{"compound": "SrRh6As4", "space_group": "P-6m2", "method": "r²SCAN", "T_c (μ* = 0.10) [K]": 1.2, "T_c (μ* = 0.16) [K]": 0.26}